Calculated properties

Formula & Symmetry & Functional & Hyperbolic window width [eV] & ⟨ε_2^inter⟩ (800–2500 nm) \\
\hline
Pt4SrGe2 & P4_2/mnm, #136 & DFT (r2SCAN) & 0.00 & 32 \\
La3NiAu3 & Imm2 & DFT (r2SCAN) & 0.00 & 41 \\